Calculated properties

Task: estimate the GGA-PBEsol result for AuP [Imma].
Answer: formation energy -0.1 eV atom⁻¹

Q: What does LDA give for RhAsS [P213]?
A: The formation energy is -0.8 eV atom⁻¹.

Q: What does r²SCAN give for NiMg3Y10 [P63/mmc]?
A: The formation energy is -0.1 eV atom⁻¹.

Task: estimate the r²SCAN result for IrNb4B4 [Immm].
Answer: formation energy -0.8 eV atom⁻¹

Q: What does r²SCAN+U give for SnNiSm2O6 [P21/c]?
A: The formation energy is -2.8 eV atom⁻¹.

Task: estimate the LDA result for Al2CrNb3B2 [P3m1] (remark: doubtful: it includes the strain energy of another functional's geometry).
Answer: formation energy -0.3 eV atom⁻¹

Q: What does r²SCAN+rVV10 give for antimony trifluoride [P4/nmm] (without spin polarization)?
A: The formation energy is -2.4 eV atom⁻¹.
Experiment gives SbF3 (orthorhombic, Ama2) a formation enthalpy of -915.5 kJ/mol (298 K).

Q: What does PET-MAD-S 1.6 (machine-learned potential) give for Ga2BiAg3Se6 [I-4]?
A: The formation energy is -0.4 eV atom⁻¹.

Q: What does r²SCANh give for VIn3O6 [R-3]?
A: The formation energy is -2.1 eV atom⁻¹.

Q: What does r²SCAN+rVV10 give for Rb5LiO2Se [P4/mmm]?
A: The formation energy is -1.3 eV atom⁻¹.

Q: What does SCAN give for tantalum phosphide [P-62m]?
A: The formation energy is -0.3 eV atom⁻¹.

Task: estimate the r²SCAN result for zinc orthotitanate [Fd-3m].
Answer: formation energy -2.3 eV atom⁻¹
In the lab, it shows a formation enthalpy of -1650 kJ/mol (298 K).

Q: What does r²SCAN give for BiGaRh2S6 [P21/m]?
A: The formation energy is -0.6 eV atom⁻¹.

Q: What does r²SCAN give for HfTa5Mo6 [Immm]?
A: The formation energy is -0.1 eV atom⁻¹.

Q: What does PET-MAD-S 1.6 (machine-learned potential) give for MgHg2PbS4 [I-4]?
A: The formation energy is -0.6 eV atom⁻¹.

Task: estimate the r²SCAN result for ZnSiAsP [I212121] (m/n superlattice, m = 1, n = 1).
Answer: formation energy -0.3 eV atom⁻¹

Task: estimate the r²SCAN result for Au2Ni3La [P6/mmm].
Answer: formation energy -0.3 eV atom⁻¹

Task: estimate the r²SCAN result for BaSbO3 [R-3].
Answer: formation energy -2.2 eV atom⁻¹

Q: What does LDA give for AgIr8 [I4/mmm] (remark: doubtful: it includes the strain energy of another functional's geometry)?
A: The formation energy is 0.4 eV atom⁻¹.

Q: What does GGA-PBEsol give for NaCsO2Cl [Cm]?
A: The formation energy is -1.2 eV atom⁻¹.

Task: estimate the r²SCAN result for Cu2O [P42/mnm].
Answer: formation energy -0.3 eV atom⁻¹
Experimentally, Cu2O (Pn-3m) has a formation enthalpy of -170 kJ/mol (298 K).

Q: What does HSE06+D3(BJ) give for C12H8Br2AgN4 [P-1] (remark: doubtful: it includes the strain energy of another functional's geometry)?
A: The formation energy is 0.1 eV atom⁻¹.

Q: What does rSCAN give for AlGaNi2 [Fm-3m]?
A: The formation energy is -0.5 eV atom⁻¹.

Q: What does r²SCAN give for CaBa3GeN4 [P-1]?
A: The formation energy is -0.7 eV atom⁻¹.

Task: estimate the vdW-DF result for NiIrMo2 [Pmmm].
Answer: formation energy -0.1 eV atom⁻¹

Task: estimate the r²SCAN result for SnCo3Sc3Si2 [P-62m].
Answer: formation energy -0.6 eV atom⁻¹

Task: estimate the r²SCAN result for Na3ReO5 [P3121].
Answer: formation energy -1.9 eV atom⁻¹

Task: estimate the revPBE+D3 result for B3 aluminum arsenide.
Answer: formation energy -0.4 eV atom⁻¹
Experiment gives AlAs (F-43m) a formation enthalpy of -116.3 kJ/mol (298.15 K).

Q: What does r²SCAN give for Ni3Au2B2 [C2/m]?
A: The formation energy is 0.0 eV atom⁻¹.

Q: What does r²SCAN give for CaSn2O10P2 [Fddd]?
A: The formation energy is -2.4 eV atom⁻¹.

Task: estimate the HSE06 result for Bi3Ba6Se2 [I4/mmm].
Answer: formation energy -1.3 eV atom⁻¹

Q: What does r²SCAN+U+rVV10 give for TiCO3 [P-3]?
A: The formation energy is -2.3 eV atom⁻¹.